LaBiSnO6 (#163) / r²SCAN / nearest neighbours (Sn–O) 2.07 Å / nearest neighbours (Bi–O) 2.11 Å / nearest neighbours (La–O) 2.47 Å
La4RhPt3 (#25) / r²SCAN / nearest neighbours (La–Rh) 2.85 Å / nearest neighbours (Pt–Pt) 3.00 Å / nearest neighbours (La–Pt) 3.04 Å
NaDySiO4 (#62) / r²SCAN / nearest neighbours (Si–O) 1.61 Å / nearest neighbours (Dy–O) 2.21 Å / nearest neighbours (Na–O) 2.37 Å
Ag4GeTe3 (#9) / r2SCAN+rVV10 / nearest neighbours (Ge–Te) 2.66 Å / nearest neighbours (Ag–Ge) 2.69 Å / nearest neighbours (Ag–Te) 2.75 Å